Simulation summary

- trigonal V2IrCsO8 (P-3): HSE06 hybrid DFT calculated least direct gap 0.87 eV
- trigonal CrMnNa2F7 (P3_121): r2SCAN+U calculated least direct gap 3.12 eV
- triclinic PbRb4O4 (P-1): HSE06 hybrid DFT calculated least direct gap 3.16 eV, calculated band gap with spin-orbit coupling 3.14 eV, calculated least direct gap with spin-orbit coupling 3.17 eV
- tetragonal PmF3 (promethium fluoride) (I4/mmm): HSE06 hybrid DFT (remark: 4f levels left out) calculated least direct gap 7.76 eV
- cubic Bi3YO6 (Ia-3): HSE06 hybrid DFT calculated least direct gap 3.66 eV
- CdZnO2 (Cm): HSE06 hybrid DFT calculated least direct gap 1.38 eV, calculated band gap with spin-orbit coupling 1.38 eV
- dugganite-type V2Zn3Pb3TeO14: HSE06 hybrid DFT calculated least direct gap 4.78 eV, calculated band gap with spin-orbit coupling 4.07 eV, calculated least direct gap with spin-orbit coupling 4.55 eV; vs measured: band gap = 3.68 eV (trigonal)
- cubic Na3HSe (Pm-3m): HSE06 hybrid DFT calculated least direct gap 4.00 eV
- orthorhombic Cr7Rb6Te10 (Amm2): HSE06 hybrid DFT calculated least direct gap 1.57 eV
- monoclinic VO(AsO4)·2H2O (Pc): HSE06 hybrid DFT calculated least direct gap 4.05 eV, calculated band gap with spin-orbit coupling 3.96 eV
- monoclinic Sn2IrRhTa2 (Pm): HSE06 hybrid DFT calculated least direct gap 1.58 eV, calculated band gap with spin-orbit coupling 1.52 eV, calculated least direct gap with spin-orbit coupling 1.52 eV
- Fr2TcCl6 (Fm-3m): HSE06 hybrid DFT calculated least direct gap 3.34 eV
- KTaF6 (P42/mcm): HSE06 hybrid DFT calculated least direct gap 8.65 eV, calculated band gap with spin-orbit coupling 8.51 eV, calculated least direct gap with spin-orbit coupling 8.53 eV
- rhombohedral SnSb2Te4 (R-3m): HSE06 hybrid DFT calculated least direct gap 0.31 eV
- monoclinic Cs2SiB4O9 (C2): HSE06 hybrid DFT calculated least direct gap 6.44 eV
- schiavinatoite (NbBO4): HSE06 hybrid DFT calculated least direct gap 4.27 eV, calculated band gap with spin-orbit coupling 4.24 eV